Calculated properties

Ta6MoW3 (Amm2) / DFT-r2SCAN / cell volume 340.0 Å³ / number of formula units Z 2
Pb5S4Se (No. 139) / DFT (LDA) / cell volume 508.6 Å³ / number of formula units Z 2
Nb12Fe2PdRu (No. 202) / SevenNet-l3i5 (machine-learned potential) / cell volume (64 atoms) 1098 Å³
LaLuS2 (No. 123) / DFT-PBEsol / cell volume 87.27 Å³ / number of atoms in the cell 4
LiCo2Si (No. 225) / DFT-r2SCAN / cell volume (16 atoms) 158.2 Å³
Hf4GaN2 (No. 63) / DFT-r2SCAN / cell volume 418.3 Å³ / number of formula units Z 4 / volume per atom 14.94 Å³
KLaV2O6 (No. 123) / MACE-MPA-0 (machine-learned potential) / cell volume 120.3 Å³ / number of atoms in the cell 10 / volume per atom 12.03 Å³
L10 NiFe (No. 123) / PET-OMat-S (machine-learned potential) / cell volume (2 atoms) 22.39 Å³
Cs2Mn3O4 (No. 72) / r²SCAN+rVV10 / cell volume 621.0 Å³ / number of atoms in the cell 36
Cu2Ga2TaSe5 (No. 1) / r²SCAN+rVV10 / cell volume 1689 Å³ / number of atoms in the cell 80
KNa2As (No. 225) / DFT-HSE06 / cell volume (Z = 4) 398.2 Å³
bct Si (I4/mmm) / DFT (LDA) / cell volume (8 atoms) 167.4 Å³ / volume per atom 20.93 Å³
LaRhH6 (R-3m) / DFT-HSE06 / cell volume (hexagonal axes) 220.3 Å³ / number of atoms in the cell 24
RuNi (R-3m) / DFT-PBE / cell volume (hexagonal axes, 6 atoms) 74.98 Å³
HfTiMoPd (No. 216) / DFT-r2SCAN / cell volume 266.2 Å³ / number of atoms in the cell 16
Zn2SeTe (No. 122) / Stillinger-Weber (force field) / cell volume (16 atoms) 409.7 Å³
RhPtZnGa (No. 47) / PET-MAD-S 1.6 (machine-learned potential) / cell volume 55.54 Å³ / number of atoms in the cell 4 / volume per atom 13.89 Å³
SrCaTe2 (No. 166) / r²SCAN+rVV10 / cell volume (hexagonal axes) 413.2 Å³ / number of atoms in the cell 12
LiAl(CO3)2 (C2/c) / r²SCAN+rVV10 / cell volume (40 atoms) 358.8 Å³ / volume per atom 8.970 Å³
LaLuNb2S8 (No. 82) / optB88-vdW / cell volume 565.3 Å³ / number of formula units Z 2 / volume per atom 23.56 Å³
Y6Fe2Ga (No. 71) / DFT-r2SCAN / cell volume (Z = 4) 918.0 Å³
Cs2SnOSe2 (No. 12) / r²SCAN+rVV10 / cell volume (24 atoms) 847.9 Å³ / volume per atom 35.33 Å³
RuPd (No. 123) / DFT-PBE / cell volume 28.83 Å³ / number of atoms in the cell 2 / volume per atom 14.42 Å³
InGaSSe2 (Cc) / DFT-PBEsol / cell volume (Z = 4) 599.6 Å³